DFT results

r2SCAN+rVV10 gives trigonal Ba3Sb2 (space group P-3m1) (at 600 K) a κph of 0.60 W/(m K), a kL (no isotope scattering) of 0.60 W/(m K), a phonon thermal conductivity κph in grains of size 100 nm of 0.51 W/(m K), a lattice thermal diffusivity of 0.63 mm²/s, an isochoric volumetric heat capacity of 0.94 MJ/(m³ K) and an anharmonic phonon linewidth as a percentage of phonon frequency (weighted by heat capacity) of 7.4.

r2SCAN meta-GGA predicts that LaAlO3 (space group Imma) (at 300 K) has a κph of 10 W/(m K), a kL (no isotope scattering) of 10 W/(m K), a phonon thermal conductivity κph in grains of size 100 nm of 8.6 W/(m K), a lattice thermal diffusivity of 3.6 mm²/s, an isochoric volumetric heat capacity of 2.85 MJ/(m³ K) and an anharmonic phonon linewidth as a percentage of phonon frequency (weighted by heat capacity) of 2.1. Experiment gives LaAlO3 (R-3c) a thermal conductivity of 0.32 W/(cm K) (single crystal, substrate at superconducting YBCO bolometer operating temperature).

r2SCAN meta-GGA predicts that tetragonal Mg2B24C (space group P-4n2) (at 600 K) has a κph of 6.0 W/(m K), a kL (no isotope scattering) of 6.3 W/(m K), a phonon thermal conductivity κph in grains of size 100 nm of 5.0 W/(m K), a lattice thermal diffusivity of 1.4 mm²/s, an isochoric volumetric heat capacity of 4.36 MJ/(m³ K) and an anharmonic phonon linewidth as a percentage of phonon frequency (weighted by heat capacity) of 1.4.

r2SCAN meta-GGA predicts that triclinic Ga2MnSeS3 (space group P1) (at 300 K) has a lattice thermal conductivity along the a axis of 7.8 W/(m K), a phonon thermal conductivity along b of 8.0 W/(m K) and a phonon thermal conductivity parallel to c of 10 W/(m K).

r2SCAN+rVV10 predicts that NdYb3S6 (space group P21/m) (at 300 K) (remark: metallic, and in good metals electrons carry most of the heat; the lattice part leaves out scattering by electrons, so may be too high) has a κph of 3.4 W/(m K), a kL (no isotope scattering) of 3.4 W/(m K), a phonon thermal conductivity κph in grains of size 100 nm of 2.3 W/(m K), a lattice thermal diffusivity of 2.0 mm²/s, an isochoric volumetric heat capacity of 1.70 MJ/(m³ K) and an anharmonic phonon linewidth as a percentage of phonon frequency (weighted by heat capacity) of 1.3.

r2SCAN meta-GGA gives tetragonal VTaCu6S8 (space group P-4m2) (at 300 K) a lattice thermal conductivity along the a axis of 5.4 W/(m K), a phonon thermal conductivity along b of 5.4 W/(m K) and a phonon thermal conductivity parallel to c of 5.8 W/(m K).

r2SCAN meta-GGA predicts that Ba3MgTaNbO9 (space group P3m1) (at 600 K) has a lattice thermal conductivity along the a axis of 2.9 W/(m K), a phonon thermal conductivity along b of 2.9 W/(m K) and a phonon thermal conductivity parallel to c of 2.5 W/(m K).

r2SCAN meta-GGA predicts that weberite-type NbLa3O7 (space group Pnma) (at 300 K) has a κph of 1.8 W/(m K), a kL (no isotope scattering) of 1.8 W/(m K), a phonon thermal conductivity κph in grains of size 100 nm of 1.6 W/(m K), a lattice thermal diffusivity of 0.81 mm²/s, an isochoric volumetric heat capacity of 2.26 MJ/(m³ K) and an anharmonic phonon linewidth as a percentage of phonon frequency (weighted by heat capacity) of 5.5.

r2SCAN meta-GGA gives LaIn3S6 (space group P21/m) (at 300 K) a κph of 1.3 W/(m K), a kL (no isotope scattering) of 1.3 W/(m K), a phonon thermal conductivity κph in grains of size 100 nm of 1.1 W/(m K), a lattice thermal diffusivity of 0.76 mm²/s, an isochoric volumetric heat capacity of 1.70 MJ/(m³ K) and an anharmonic phonon linewidth as a percentage of phonon frequency (weighted by heat capacity) of 4.3.

r2SCAN meta-GGA gives orthorhombic TaZn2N3 (space group Cmc2_1) (at 600 K) a lattice thermal conductivity along the a axis of 9.9 W/(m K), a phonon thermal conductivity along b of 10 W/(m K) and a phonon thermal conductivity parallel to c of 12 W/(m K).

r2SCAN meta-GGA predicts that tetragonal Ca2YW2O12As (space group I4_1/a) (at 600 K) has a κph of 1.5 W/(m K), a kL (no isotope scattering) of 1.5 W/(m K), a phonon thermal conductivity κph in grains of size 100 nm of 1.4 W/(m K), a lattice thermal diffusivity of 0.48 mm²/s, an isochoric volumetric heat capacity of 3.02 MJ/(m³ K) and an anharmonic phonon linewidth as a percentage of phonon frequency (weighted by heat capacity) of 4.9.

r2SCAN meta-GGA gives orthorhombic Cu3Ca2O5 (space group Cmmm) (at 300 K) a κph of 6.6 W/(m K), a kL (no isotope scattering) of 6.6 W/(m K), a phonon thermal conductivity κph in grains of size 100 nm of 5.4 W/(m K), a lattice thermal diffusivity of 2.3 mm²/s, an isochoric volumetric heat capacity of 2.92 MJ/(m³ K) and an anharmonic phonon linewidth as a percentage of phonon frequency (weighted by heat capacity) of 3.4.

r2SCAN meta-GGA predicts that hexagonal La2O2S (at 300 K) has a κph of 11 W/(m K), a kL (no isotope scattering) of 11 W/(m K), a phonon thermal conductivity κph in grains of size 100 nm of 6.0 W/(m K), a lattice thermal diffusivity of 5.8 mm²/s, an isochoric volumetric heat capacity of 1.85 MJ/(m³ K) and an anharmonic phonon linewidth as a percentage of phonon frequency (weighted by heat capacity) of 1.7. As measured, La2O2S (P-3m1) has a thermal conductivity of 0.05 W/(cm K) (hexagonal, single crystal).

r2SCAN meta-GGA gives tetragonal AlN (space group P4_2/mnm) (at 300 K) a lattice thermal conductivity along the a axis of 210 W/(m K), a phonon thermal conductivity along b of 210 W/(m K) and a phonon thermal conductivity parallel to c of 310 W/(m K). Experimentally, AlN (P63mc) has a thermal conductivity of 170 W/(m K) (packaging material) and a thermal conductivity of 285 W/(m K) (300 K).

r2SCAN meta-GGA predicts that triclinic Li3AlB2O6 (space group P-1) (at 300 K) has a lattice thermal conductivity along the a axis of 6.8 W/(m K), a phonon thermal conductivity along b of 3.7 W/(m K) and a phonon thermal conductivity parallel to c of 4.5 W/(m K).

r2SCAN+rVV10 predicts that trigonal SnInSe (space group P-3m1) (at 300 K) (remark: metallic, and in good metals electrons carry most of the heat; the lattice part leaves out scattering by electrons, so may be too high) has a lattice thermal conductivity along the a axis of 5.6 W/(m K), a phonon thermal conductivity along b of 5.6 W/(m K) and a phonon thermal conductivity parallel to c of 1.3 W/(m K).

r2SCAN+U gives rhombohedral HfCoF6 (space group R-3) (at 300 K) a lattice thermal conductivity along the a axis of 3.0 W/(m K), a phonon thermal conductivity along b of 3.0 W/(m K) and a phonon thermal conductivity parallel to c of 3.9 W/(m K).

r2SCAN+rVV10 predicts that monoclinic PaK2Se3 (space group C2/m) (at 600 K) has a κph of 0.96 W/(m K), a kL (no isotope scattering) of 0.96 W/(m K), a phonon thermal conductivity κph in grains of size 100 nm of 0.82 W/(m K), a lattice thermal diffusivity of 0.73 mm²/s, an isochoric volumetric heat capacity of 1.32 MJ/(m³ K) and an anharmonic phonon linewidth as a percentage of phonon frequency (weighted by heat capacity) of 4.5.